Calculated properties

LaNi5Si3 (Cmcm, No. 63); r²SCAN; Si 3p electron count per atom (filled states): 3.1; E_F-referenced center of mass of the occupied Si 3p partial DOS: -3.95 eV